Computed values

With r2SCAN+rVV10, we obtain for InSnF7 [P-1] a unit cell volume (18 atoms) of 230.4 Å³.

Calculations on CdAlRhS4 [P4122] with r2SCAN meta-GGA yield a unit cell volume (28 atoms) of 535.4 Å³.

With r2SCAN meta-GGA, we obtain for Mg₆PdIn₃ [#11] a unit cell volume (20 atoms) of 419.8 Å³.

With PET-OMAD-S (machine-learned potential), we obtain for SrTiPt₂Ga₂ [#44] a unit cell volume (12 atoms) of 228.4 Å³ and a volume per atom of 19.03 Å³.

With r2SCAN meta-GGA, we obtain for Ba8Nb7O24 [P3m1] a unit cell volume (Z = 1) of 564.7 Å³.

Calculations on YPbO2Cl [I4mm] with SevenNet-l3i5 (machine-learned potential) yield a unit cell volume (10 atoms) of 207.6 Å³ and a volume per atom of 20.76 Å³.

With WC, we obtain for AuCuSnBi [#156] a unit cell volume of 87.22 Å³, a number of formula units Z of 1 and a volume per atom of 21.80 Å³.

With r2SCAN+U, we obtain for NiFe₂O₄ [#5] a unit cell volume of 732.9 Å³ and a number of formula units Z of 10.

Calculations on Cd₂SeTe [#156] with revTPSS yield a unit cell volume (4 atoms) of 128.4 Å³.

Calculations on Ca₂AgAlTe₄ [#121] with r2SCAN meta-GGA yield a unit cell volume of 597.0 Å³ and a number of formula units Z of 2.

With PET-OMat-S (machine-learned potential), we obtain for AgCuAs₂Se₂ [#31] a unit cell volume of 289.2 Å³, a number of atoms in the cell of 12 and a volume per atom of 24.10 Å³.

Calculations on Sc₂PbZrO₆ [#146] with r2SCAN meta-GGA yield a unit cell volume (hexagonal axes, 30 atoms) of 392.1 Å³ and a volume per atom of 13.07 Å³.

Calculations on Ba₄Mg [#87] with DFT (PBEsol) yield a unit cell volume of 504.1 Å³, a number of formula units Z of 2 and a volume per atom of 50.41 Å³.

Calculations on Zn₂Cd₂S₂SeTe [#5] with GAM yield a unit cell volume (16 atoms) of 436.7 Å³ and a volume per atom of 27.29 Å³.

Calculations on Mg₅PdAl [#123] with DFT (PBEsol) yield a unit cell volume of 141.6 Å³ and a number of atoms in the cell of 7.

Calculations on Ge₂Sb₂Te₅ [#8] with PET-OMat-S (machine-learned potential) yield a unit cell volume of 582.0 Å³ and a number of formula units Z of 2.

With DFT (PBEsol), we obtain for Ba2SrPbO5 [P-42m] a unit cell volume (9 atoms) of 179.4 Å³.

With SevenNet-0 (machine-learned potential), we obtain for PtAuGa₂ [#26] (remark: doubtful: it relaxed to a cell whose proportions differ from the given one's by over 8%) a unit cell volume of 140.6 Å³ and a number of atoms in the cell of 8.

Calculations on GeNbTe₆ [#6] with r2SCAN+rVV10 yield a unit cell volume (Z = 1) of 228.5 Å³.

With OFR2, we obtain for Au₂TiAl [#225] a unit cell volume of 259.8 Å³, a number of formula units Z of 4 and a volume per atom of 16.24 Å³.

With PBE+D3(BJ), we obtain for Pt2SSe3 [Cm] a unit cell volume of 229.6 Å³ and a number of formula units Z of 2.

Calculations on ottemannite (Sn₂S₃) with r2SCAN meta-GGA yield a unit cell volume of 497.6 Å³ and a number of formula units Z of 4.

With r2SCAN+rVV10, we obtain for AgCu₂PO₄ [#85] a unit cell volume of 185.9 Å³ and a number of formula units Z of 2.

With HSE06 hybrid DFT, we obtain for Ru₂RhAl₃ [#65] a unit cell volume (Z = 2) of 157.2 Å³.

With r2SCAN meta-GGA, we obtain for Co₅Pt₆Cu [#65] a unit cell volume (Z = 2) of 322.6 Å³.

With HSE06 hybrid DFT, we obtain for KTlGe₂Br₆ [#146] a unit cell volume (hexagonal axes) of 1183 Å³ and a number of formula units Z of 3.

Calculations on ScTiCo₂ [#225] with r2SCAN meta-GGA yield a unit cell volume (Z = 4) of 229.6 Å³ and a volume per atom of 14.35 Å³.

Calculations on 3C-SiC [#216] with PW91 yield a unit cell volume of 84.00 Å³ and a number of formula units Z of 4.

Calculations on HfZr₂CrC₄ [#12] with HSE06 hybrid DFT yield a unit cell volume (16 atoms) of 190.2 Å³ and a volume per atom of 11.88 Å³.

With SevenNet-l3i5 (machine-learned potential), we obtain for Li₂BiNbO₆ [#83] a unit cell volume of 126.2 Å³, a number of formula units Z of 1 and a volume per atom of 12.62 Å³.

Calculations on Rh [#166] with HSE12 yield a unit cell volume (hexagonal axes) of 121.3 Å³ and a number of atoms in the cell of 9.

Calculations on NaMoO₃ [#2] with r2SCAN meta-GGA yield a unit cell volume (10 atoms) of 126.1 Å³.